DFT results

| formula | space group | functional | result |
|---|---|---|---|
| Ni2OSCl2 | Pmm2 | rev-vdW-DF2 | volume of the conventional unit cell 100.6 Å³; number of atoms in the cell 6 |
| Ta6GeSi | Pm-3 | PBEsol | cell volume (8 atoms) 132.0 Å³ |